crystal, symmetry, case, functional, remark, result
YGe(001) (Cmcm) deposited on ZrMo₂(100) (Fd-3m), -, -, r2SCAN+rVV10, -, work of separation 2.99 J/m²; shortest distance across 2.42 Å; contact potential -0.651 eV
ZrFe₃Si₂, "P6/mmm, No. 191", -, DFT (r2SCAN), -, volume 13.5 Å³ per atom
Fe₃Rh₃Ir₂, "Pmmm, No. 47", -, DFT (r2SCAN), -, volume 13.4 Å³ per atom
(40-1)-oriented MnTa₂Se₆ surface, "C2/m, No. 12", terminated by Se over Ta, r2SCAN+rVV10, -, work function 5.20 eV
BaZrN₂, "I-42d, No. 122", -, DFT-PBEsol, -, lowest optical phonon at the zone centre (negative if imaginary) 101.7 cm⁻¹
K₄TlVMo₂O₁₂, "P-3, No. 147", -, DFT (r2SCAN), -, net magnetic moment 0.00 μB per atom
MgCo₂SbO₆, "R3, No. 146", -, hybrid DFT (HSE06), -, calculated band gap 3.93 eV
Y₂ZnGa₂, "P4/mbm, No. 127", -, DFT (r2SCAN), -, interband ε2 (0.5 eV) 41; interband ε2 (0.75 eV) 33; interband ε2 (1 eV) 32; interband ε2 (1.25 eV) 36; interband ε2 (1.5 eV) 26; interband ε2 (2 eV) 15
La3Fe2C6, P21/m, -, DFT (r2SCAN), -, shear modulus 40.4 GPa; Young's modulus 105 GPa; Poisson ratio 0.30; density 6.04 g/cm³; hydrostatic bulk modulus 84.4 GPa; universal anisotropy index 1.9
a-S₀.₅₄Ge₀.₄₆, -, -, r2SCAN+rVV10, a learned potential made the glass; this method failed its lab check; its conductivities tend to be low, Allen-Feldman thermal conductivity at 300 K 0.249 W/(m K); thermal diffusivity at 300 K 0.161 mm²/s
Zn4Si2O7(OH)2·H2O, Imm2, -, DFT (r2SCAN), -, static dielectric constant 5.8
AgBO2, I-42d, -, hybrid DFT (HSE06), -, electronic permittivity 4.04; refractive index 2.01; birefringence 0.005; reflectance below the gap 0.113; electronic polarisability 4.43 Å³ per formula unit
SrCuH₂F₈, "P-1, No. 2", -, DFT (r2SCAN), -, hole mass (at 15° from [01−1]) 29 m_e
CsBa2CoO4, Cmcm, -, r2SCAN+U, -, energy above hull 45 meV/atom; density 5.35 g/cm³
Cu(111) coating on TiO₂(001) (brookite structure), -, -, r2SCAN+rVV10 with HSE06 band edges, -, electron barrier 0.61 eV
Cmcm CaSO4(010) on Pm-3m CsPbF3(100), -, -, r2SCAN+rVV10 with HSE06 band edges, -, valence offset (film less substrate) -3.46 eV
C15H26Br2N2Zn, P1, -, r2SCAN+rVV10, -, mean Bader charge (N) -1.09 e; mean Bader charge (H) 0.02 e; mean Bader charge (Zn) 1.08 e; mean Bader charge (C) 0.13 e; mean Bader charge (Br) -0.63 e
Na6VH8, Fm-3m, -, hybrid DFT (HSE06), -, calculated least direct gap 3.29 eV
Mo₂SeS₃, "P-6m2, No. 187", T = 600 K, r2SCAN+rVV10, -, lattice thermal conductivity (a) 41 W/(m K); lattice thermal conductivity (b) 41 W/(m K); lattice thermal conductivity (c) 0.69 W/(m K)
ScAu₂Sn, "Fm-3m, No. 225", -, DFT (r2SCAN), -, states at the Fermi level per eV per atom of its element (Sc 3d) 0.53; states at the Fermi level per eV per atom of its element (Au 5d) 0.050; states at the Fermi level per eV per atom of its element (Sn 5s) 0.12; states at the Fermi level per eV per atom of its element (Sn 5p) 0.22
Pt₁₀GaSn, "P-1, No. 2", -, PET-OMat-S (machine-learned potential), -, volume 15.9 Å³ per atom
Sr₂TiO₄(001) (I4/mmm) on top of Na₃AgO₂(001) (Ibam), -, -, r2SCAN+rVV10 with HSE06 band edges, -, valence offset (film less substrate) -0.533 eV; conduction offset (film less substrate) 0.706 eV
TaWRu, "Amm2, No. 38", -, SG4, doubtful: it includes the strain energy of another functional's geometry, formation energy -0.04 eV per atom
Sc₂VTe₄, "Cm, No. 8", -, r2SCAN+rVV10, -, "electrons per atom (filled shells, Te 5p) 4.6; band centre from the valence band top (filled shells, Te 5p) -2.72 eV"
KNa₂Tl₃F₆, "C2/m, No. 12", -, DFT (r2SCAN), -, hole mass (along b) 2.4 m_e; hole mass (at 11° from [101]) 4.0 m_e; hole mass (at 22° from c) 16 m_e
GdZr₆WO₁₆, "I422, No. 97", -, HSEsol, -, density 7.21 g/cm³; energy above competing phases 57 meV/atom
(100)-oriented TiTa₈ surface, "I4/mmm, No. 139", t_film = 19.6 Å, r2SCAN+SOC, -, work function 3.81 eV
SrY₂Si₃O₁₀, "P-1, No. 2", O self-interstitial, hybrid DFT (HSE06), further charges may be stable, transition level above valence band (+1/0) 1.21 eV; transition level below conduction band (+1/0) 5.60 eV; transition level above valence band (0/-2) 2.92 eV; transition level below conduction band (0/-2) 3.90 eV
NdTaO4, P21/c, -, DFT (r2SCAN), -, field gradient Vzz (Ta) 10.9 ×10²¹ V/m²; field gradient's asymmetry (Ta) 0.75; quadrupole coupling size (Ta) 834 MHz; highest NQR line (Ta) 168 MHz
Li₈N₂Se, "I4₁md, No. 109", S replacing N, r2SCAN with HSE06 band edges, further charges may be stable, transition level above valence band (+1/0) 2.99 eV; transition level below conduction band (+1/0) 0.01 eV
C₃H₇NO₅, "P2₁/c, No. 14", -, r2SCAN+rVV10 shifted to the HSE06 gap, -, refractive index at long wavelengths 1.59; electronic permittivity 2.53; refractive index at 589 nm 1.60; birefringence at long wavelengths 0.170; birefringence at 589 nm 0.178; Abbe number 59
Mg₃PdZn₂, "P4/mmm, No. 123", -, PET-MAD-S 1.6 (machine-learned potential), -, elastic constant C44 58.57 GPa; Poisson's ratio (Hill average) 0.288